[PBEsol] Pd₂PtTe₃Se₃ (R3, #146): bulk modulus = 73 GPa
[r2SCAN] ScOs₂ (P6₃/mmc, #194): E_f = -0.42 eV atom⁻¹